Calculated properties

trigonal silica (10-10)/rhodium (111) stack / r2SCAN+rVV10 (remark: this method missed its lab check) / film k-value (static, out-of-plane) 4.60
trigonal germanium dioxide (10-10)/iridium (111) stack / r2SCAN+rVV10 (remark: this method missed its lab check) / film k-value (static, out-of-plane) 6.43